Calculated properties

crystal; method; remark; phonon entropy S_ph (T = 300 K) [k_B per atom]; vibrational zero-point energy [meV atom⁻¹]
melt-quenched amorphous (HfO₂)₀.₇₄₂(Nb₂O₅)₀.₁₈₂(Y₂O₃)₀.₀₇₅; r²SCAN+rVV10; a learned potential made the glass; 2.39; 68.7